Computed values

r²SCAN gives HfZr2 (P6/mmm) (-1% isotropic strain within the (0001) plane) an εzz (z normal to the (0001) plane) of 0.392 %. r2SCAN+U gives K3Mo(PO4)2 (P-3m1) a hole eff. mass (ab plane) of 1.7 m_0. r2SCAN shifted to the HSE06 gap predicts that RbSF5 (Pnma) has a refractive index extrapolated to infinite wavelength of 1.49, an ion-clamped dielectric constant of 2.23, a 589 nm refractive index of 1.51, a zero-frequency electronic birefringence Δn(0) of 0.112, a birefringence value (Δn) at λ = 589 nm of 0.119 and an Abbe number Vd of 59. r²SCAN predicts that Ba2Sr6Hf2Sn2O14SeS (C2) has a net magnetization of 0.00 μ_B/atom. r2SCAN+D4 gives Y3C (C2/m) an area-averaged γ of the equilibrium crystal shape (ECS) of 1.04 J/m², a percentage area of the main crystallographic form in the equilibrium habit of 25 %, a degree of flatness of the equilibrium particle shape of 1.17, a crystal elongation from the Wulff construction of 1.02, a sphericity of the Wulff shape of 0.94 and a 5 nm particle formation energy of -0.049 eV/atom. r2SCAN+U predicts that MnBPO4(OH)2 (P3121) has a band gap pressure coefficient of 5.3 meV/GPa, a theoretical V(dE_g/dV) of -0.47 eV, a slope of ln(magnetic moment) vs. ln(volume) of 0.04 and an inverse volume compressibility of 88.8 GPa. PBEsol gives GaAl3As4 (P-3m1) a minimum optical phonon frequency ω_min at the Γ point (imaginary modes negative) of 62.74 cm-1. r2SCAN shifted to the HSE06 gap predicts that Ag5VS4Br2 (Amm2) has a theoretical optical absorption onset relative to Eg of 0.01 eV, an energy at which direct absorption first reaches 10 per micrometre of 1.94 eV, an α_dir(589 nm) of 24 per μm and a theoretical maximum power conversion efficiency of a 0.5 μm thick solar cell from direct absorption of 32.9 %. r²SCAN predicts that Ba3BiRu2O9 (C2/c) has an average Bader volume per Ba atom of 23.3 Å³, an average Bader volume per Bi atom of 15.9 Å³, an average Bader volume per Ru atom of 10.0 Å³ and an average Bader volume per O atom of 13.4 Å³. r²SCAN predicts that Ba3Ag2Ge2 (C2/m) has a density of states at the Fermi level of 0.66 per eV per atom. r2SCAN with HSE06 band edges predicts that a Sc self-interstitial in rock-salt scandium nitride (Fm-3m) (growth conditions most conducive to defect formation) (remark: further charges may be stable) has a formation energy at the VBM for charge state +3 of 3.62 eV, a formation energy at the VBM for charge state +2 of 4.52 eV, a formation energy at the VBM for charge state +1 of 5.43 eV and a formation energy at the VBM for charge state 0 of 6.35 eV. r²SCAN predicts that Ta6Nb5Au (Immm) has a real part of the relative permittivity at 633 nm of -10 and an imaginary relative permittivity (2nk) at 633 nm of 22. r²SCAN predicts that ZrVAl (Imma) (remark: metallic, and in good metals electrons carry most of the heat) has a K/G of 1.61, a longitudinal acoustic velocity of 6.26 km/s, a transverse speed of sound of 3.65 km/s, an average sound velocity of 4.05 km/s, a Debye characteristic temperature of 461 K and a minimum lattice thermal conductivity of 1.1 W/m·K. r²SCAN predicts that Sr2PbO4-type cadmium stannate has an electric field gradient Vzz at Cd of -5.94 ×10²¹ V/m², an EFG asymmetry parameter η at the Cd site of 0.39, an electric field gradient Vzz at Sn of 9.23 ×10²¹ V/m² and an EFG asymmetry parameter η at the Sn site of 0.84. r2SCAN+U gives Y2CrVO8 (F222) a K/G of 2.68, a longitudinal acoustic velocity of 6.95 km/s, a transverse speed of sound of 3.47 km/s, an average sound velocity of 3.89 km/s, a Debye characteristic temperature of 490 K and a minimum lattice thermal conductivity of 1.4 W/m·K. r²SCAN gives Y4AlN3 (P63/mmc) a plasma frequency of 3.46 eV, an rms band velocity at the Fermi level of 5.61 ×10⁵ m/s, a ρ0λ product of 23.7 ×10⁻¹⁶ Ω m², a lowest Drude plasma frequency of 1.03 eV, a maximum plasma energy ħω_p of 4.17 eV and a ρ0λ along the best axis of 16.4 ×10⁻¹⁶ Ω m².